* rhombohedral MoVSc₂O₆ (#146): r²SCAN+U electrons per atom (filled shells, O 2p) 5.0, band centre from the valence band top (filled shells, O 2p) -4.02 eV
* monoclinic Fe₂Cu₂Y₄Sr₂O₁₃ (#15): r²SCAN+U electrons per atom (filled shells, O 2p) 5.1, band centre from the valence band top (filled shells, O 2p) -2.60 eV
* orthorhombic Cd₄Te₃Se (#25): r²SCAN+rVV10 electrons per atom (filled shells, Cd 4d) 10, band centre from the valence band top (filled shells, Cd 4d) -8.29 eV, electrons per atom (filled shells, Te 5s) 1.9, band centre from the valence band top (filled shells, Te 5s) -10.76 eV, electrons per atom (filled shells, Te 5p) 5.1, band centre from the valence band top (filled shells, Te 5p) -1.96 eV
* cubic MoNaRb₂F₆ (#225): r²SCAN+U electrons per atom (filled shells, Rb 4p) 6.0, band centre from the valence band top (filled shells, Rb 4p) -9.74 eV, electrons per atom (filled shells, Mo 4d) 3.9, band centre from the valence band top (filled shells, Mo 4d) -2.48 eV, electrons per atom (filled shells, F 2p) 5.7, band centre from the valence band top (filled shells, F 2p) -4.10 eV
* trigonal GaRh₃Hf₂ (#164): DFT-r2SCAN electrons per atom (filled shells, Ga 4p) 2.3, band centre from the Fermi level (filled shells, Ga 4p) -3.93 eV
* tetragonal ZnPtNiZr (#119): DFT-r2SCAN electrons per atom (filled shells, Zn 3d) 9.9, band centre from the Fermi level (filled shells, Zn 3d) -7.58 eV
* Ba2Pd6AlGe (C2/m): DFT-r2SCAN electrons per atom (filled shells, Ba 5p) 6.0, band centre from the Fermi level (filled shells, Ba 5p) -13.51 eV, electrons per atom (filled shells, Pd 4d) 9.5, band centre from the Fermi level (filled shells, Pd 4d) -2.86 eV, electrons per atom (filled shells, Al 3p) 2.2, band centre from the Fermi level (filled shells, Al 3p) -2.67 eV
* monoclinic Al₉Ir₃Sr₂ (#15): DFT-r2SCAN electrons per atom (filled shells, Ir 5d) 8.2, band centre from the Fermi level (filled shells, Ir 5d) -3.01 eV, electrons per atom (filled shells, Al 3p) 2.2, band centre from the Fermi level (filled shells, Al 3p) -3.28 eV
* trigonal IrNiAgF₆ (#163): r²SCAN+U electrons per atom (filled shells, F 2p) 5.6, band centre from the valence band top (filled shells, F 2p) -5.44 eV
* monoclinic Cr₂Gd₂C₃ (#12): DFT-r2SCAN electrons per atom (filled shells, Gd 5d) 2.0, electrons per atom (filled shells, Gd 4f) 7.0, band centre from the Fermi level (filled shells, Gd 4f) -4.92 eV, electrons per atom (filled shells, Cr 3d) 5.0, band centre from the Fermi level (filled shells, Cr 3d) -2.73 eV, electrons per atom (filled shells, C 2p) 3.2
* rhombohedral In₂CuPd₄Sr (#166): DFT-r2SCAN electrons per atom (filled shells, Pd 4d) 9.5, band centre from the Fermi level (filled shells, Pd 4d) -2.98 eV, electrons per atom (filled shells, Cu 3d) 9.8, band centre from the Fermi level (filled shells, Cu 3d) -2.36 eV, electrons per atom (filled shells, In 5s) 1.2, band centre from the Fermi level (filled shells, In 5s) -6.05 eV
* orthorhombic Mn₂OF₃ (#62): r²SCAN+U electrons per atom (filled shells, Mn 3d) 5.0, band centre from the valence band top (filled shells, Mn 3d) -3.05 eV, electrons per atom (filled shells, O 2p) 5.1, band centre from the valence band top (filled shells, O 2p) -3.25 eV, electrons per atom (filled shells, F 2p) 5.7, band centre from the valence band top (filled shells, F 2p) -4.96 eV
* Ca3LaTi4O12 (Pm): r²SCAN+U electrons per atom (filled shells, O 2p) 5.0, band centre from the Fermi level (filled shells, O 2p) -5.34 eV
* CaGeBi (Cmcm): r²SCAN+rVV10 electrons per atom (filled shells, Bi 6p) 3.4, band centre from the Fermi level (filled shells, Bi 6p) -2.77 eV
* orthorhombic Ce₂KS₆ (#71): r²SCAN+rVV10 electrons per atom (filled shells, K 3p) 6.0, band centre from the Fermi level (filled shells, K 3p) -14.16 eV, electrons per atom (filled shells, Ce 5d) 2.0, electrons per atom (filled shells, Ce 4f) 1.1, band centre from the Fermi level (filled shells, Ce 4f) -1.02 eV, electrons per atom (filled shells, S 3p) 4.4
* triclinic CoRb₃F₆ (#2): r²SCAN+U electrons per atom (filled shells, Rb 4p) 6.0, band centre from the valence band top (filled shells, Rb 4p) -7.78 eV, electrons per atom (filled shells, Co 3d) 6.6, band centre from the valence band top (filled shells, Co 3d) -4.14 eV, electrons per atom (filled shells, F 2p) 5.8, band centre from the valence band top (filled shells, F 2p) -1.76 eV
* orthorhombic AlInPt₂ (#47): DFT-r2SCAN electrons per atom (filled shells, Al 3p) 2.2, band centre from the Fermi level (filled shells, Al 3p) -5.36 eV
* rhombohedral NpLiNSe (#166): DFT-r2SCAN electrons per atom (filled shells, Np 6d) 1.7, band centre from the valence band top (filled shells, Np 6d) -3.19 eV, electrons per atom (filled shells, Np 5f) 3.8, band centre from the valence band top (filled shells, Np 5f) -1.03 eV, electrons per atom (filled shells, N 2p) 3.8, band centre from the valence band top (filled shells, N 2p) -2.88 eV
* LaRhGe3 (I4mm): DFT-r2SCAN electrons per atom (filled shells, La 5d) 2.1, band centre from the Fermi level (filled shells, La 5d) -3.11 eV, electrons per atom (filled shells, La 4f) 0.2, band centre from the Fermi level (filled shells, La 4f) -1.77 eV, electrons per atom (filled shells, Rh 4d) 8.4, band centre from the Fermi level (filled shells, Rh 4d) -3.13 eV
* hexagonal Ta₆Sr₃Si₄O₂₆ (#189): DFT-r2SCAN electrons per atom (filled shells, Ta 5d) 2.3, band centre from the valence band top (filled shells, Ta 5d) -3.69 eV, electrons per atom (filled shells, Si 3p) 0.9, band centre from the valence band top (filled shells, Si 3p) -4.42 eV, electrons per atom (filled shells, O 2p) 5.0, band centre from the valence band top (filled shells, O 2p) -2.44 eV
* monoclinic C₈H₁₀O₈P₂U (#14): r²SCAN+rVV10 electrons per atom (filled shells, C 2p) 3.0, band centre from the valence band top (filled shells, C 2p) -4.33 eV, electrons per atom (filled shells, P 3p) 1.3, band centre from the valence band top (filled shells, P 3p) -5.96 eV, electrons per atom (filled shells, O 2p) 4.7, band centre from the valence band top (filled shells, O 2p) -3.57 eV
* monoclinic InPbSe₂Br (#11): r²SCAN+rVV10 electrons per atom (filled shells, Pb 6s) 1.9, band centre from the valence band top (filled shells, Pb 6s) -7.03 eV, electrons per atom (filled shells, Pb 6p) 1.6, electrons per atom (filled shells, In 5s) 1.0, band centre from the valence band top (filled shells, In 5s) -5.87 eV, electrons per atom (filled shells, In 5p) 1.5
* monoclinic Rh₂Ni₅Cr₅ (#12): DFT-r2SCAN electrons per atom (filled shells, Cr 3d) 5.0, band centre from the Fermi level (filled shells, Cr 3d) -2.12 eV, electrons per atom (filled shells, Ni 3d) 8.8, band centre from the Fermi level (filled shells, Ni 3d) -2.07 eV, electrons per atom (filled shells, Rh 4d) 8.3, band centre from the Fermi level (filled shells, Rh 4d) -3.04 eV
* tetragonal AlTaRh₂ (#139): DFT-r2SCAN electrons per atom (filled shells, Rh 4d) 8.3, band centre from the Fermi level (filled shells, Rh 4d) -3.67 eV, electrons per atom (filled shells, Ta 5d) 3.8, band centre from the Fermi level (filled shells, Ta 5d) -3.75 eV, electrons per atom (filled shells, Al 3p) 2.3, band centre from the Fermi level (filled shells, Al 3p) -4.17 eV
* CuAu-type InCuSe₂: r²SCAN+rVV10 electrons per atom (filled shells, Cu 3d) 9.8, band centre from the Fermi level (filled shells, Cu 3d) -1.86 eV, electrons per atom (filled shells, In 5s) 1.1, band centre from the Fermi level (filled shells, In 5s) -6.69 eV, electrons per atom (filled shells, In 5p) 1.6, electrons per atom (filled shells, Se 4p) 4.7
* Y2Cu2Zn15 (R-3m): DFT-r2SCAN electrons per atom (filled shells, Y 4d) 3.0, band centre from the Fermi level (filled shells, Y 4d) -2.05 eV, electrons per atom (filled shells, Cu 3d) 9.8, band centre from the Fermi level (filled shells, Cu 3d) -2.99 eV, electrons per atom (filled shells, Zn 3d) 10, band centre from the Fermi level (filled shells, Zn 3d) -7.71 eV
* Y3Co4Ge4 (Immm): DFT-r2SCAN electrons per atom (filled shells, Ge 4p) 3.1, band centre from the Fermi level (filled shells, Ge 4p) -3.21 eV
* monoclinic Bi₂SnLa₄Se (#10): r²SCAN+rVV10 electrons per atom (filled shells, Sn 5p) 3.0, band centre from the Fermi level (filled shells, Sn 5p) -1.00 eV, electrons per atom (filled shells, Bi 6s) 1.6, band centre from the Fermi level (filled shells, Bi 6s) -10.32 eV, electrons per atom (filled shells, Bi 6p) 3.7, band centre from the Fermi level (filled shells, Bi 6p) -1.81 eV
* C6H17Cl3GeO2P2 (P-1): r²SCAN+rVV10 electrons per atom (filled shells, Cl 3p) 5.5, band centre from the valence band top (filled shells, Cl 3p) -2.17 eV
* orthorhombic ZnAg₂RbF₅ (#71): DFT-r2SCAN electrons per atom (filled shells, F 2p) 5.8, band centre from the valence band top (filled shells, F 2p) -3.52 eV
* FeAsO4 (Imma): r²SCAN+U electrons per atom (filled shells, Fe 3d) 5.6, band centre from the valence band top (filled shells, Fe 3d) -5.77 eV, electrons per atom (filled shells, As 4s) 0.5, band centre from the valence band top (filled shells, As 4s) -8.76 eV, electrons per atom (filled shells, As 4p) 1.2, band centre from the valence band top (filled shells, As 4p) -4.78 eV
* monoclinic Co₃ZrAs₂ (#12): DFT-r2SCAN electrons per atom (filled shells, As 4p) 3.7, band centre from the Fermi level (filled shells, As 4p) -5.25 eV